Calculated properties

Crystal & Space group & Theory & Result \\
\hline
Y$_6$As$_5$ & #12 & r²SCAN+rVV10 & volume of the conventional unit cell 572.9 Å³; number of atoms in the cell 22 \\
NiRu & #123 & r2SCAN & cell volume (2 atoms) 24.10 Å³ \\
Hg & #191 & r²SCAN+rVV10 & unit cell volume (1 atom) 25.08 Å³ \\
face-centered cubic Rh & - & PBE & unit cell volume 56.58 Å³; number of atoms in the cell 4 \\
P$_2$Se$_3$ & #14 & PET-OMAD-S+D3(BJ) (machine-learned potential) & unit cell volume 416.4 Å³; number of formula units Z 4 \\
BeSiB$_2$S$_6$ & #5 & r²SCAN+rVV10 & unit cell volume 316.0 Å³; number of formula units Z 2 \\
TlPb$_3$S$_3$F & #160 & r²SCAN+rVV10 & unit-cell volume (hexagonal axes) 596.9 Å³; number of formula units Z 3 \\
TiMo2Mn2Ru4Zn2Sb & I4/mmm & r2SCAN & cell volume (24 atoms) 344.9 Å³ \\
LaYSn$_2$Sb$_2$O$_{12}$ & #157 & r2SCAN & cell volume (Z = 1) 249.7 Å³; volume per atom 13.87 Å³ \\
CaCd2AsSb & P3m1 & r2SCAN & unit cell volume 133.3 Å³; number of atoms in the cell 5; volume per atom 26.66 Å³ \\
In$_4$NAsP$_2$ & #156 & PET-OMat-S (machine-learned potential) & unit cell volume (8 atoms) 195.7 Å³ \\
RbTlCdBr$_6$ & #149 & r²SCAN+rVV10 & cell volume V 323.9 Å³; number of atoms in the cell 9 \\
MgTe & F-43m & AFQMC & conventional cell volume (8 atoms) 266.9 Å³ \\
Nb2AuC & R-3m & r2SCAN & unit-cell volume (hexagonal axes) 360.2 Å³; number of atoms in the cell 24 \\
Cs2BaP2O7 & P21/c & r2SCAN & volume of the unit cell (Z = 4) 901.0 Å³ \\
β-W & - & PBEsol & unit cell volume (8 atoms) 127.4 Å³ \\
ScGa5N6 & P3m1 & PBE & conventional cell volume 147.0 Å³; number of formula units Z 1; volume per atom 12.25 Å³ \\
Rb$_2$CaMgF$_6$ & #225 & SevenNet-l3i5+D3(BJ) (machine-learned potential) & volume of the conventional unit cell (Z = 4) 623.0 Å³ \\
LaSbO4 & I41/a & vdW-DF-cx & unit cell volume (Z = 4) 343.2 Å³ \\
Sr$_2$Pd$_3$Pt & #166 & PET-OMat-S (machine-learned potential) & volume of the conventional unit cell (hexagonal axes, Z = 3) 372.6 Å³; volume per atom 20.70 Å³ \\
Cs$_2$LiIrBr$_6$ & #164 & TM & unit cell volume (Z = 1) 300.2 Å³ \\
Co$_3$Ga$_2$Al & #123 & r2SCAN & conventional cell volume (6 atoms) 68.50 Å³ \\
VRuBe$_2$ & #225 & r2SCAN & unit cell volume (Z = 4) 170.4 Å³ \\
HfRhPdAg & #47 & HSE12 & volume of the unit cell (Z = 1) 64.12 Å³ \\